Computed values

Compound & Symmetry & Functional & Result \\
\hline
wurtzite CdTe & P63mc & Stillinger-Weber (force field) & unit cell volume (4 atoms) 137.7 Å³ \\
Rh4Co & C2/m & DFT-PBEsol & unit cell volume (10 atoms) 130.0 Å³ \\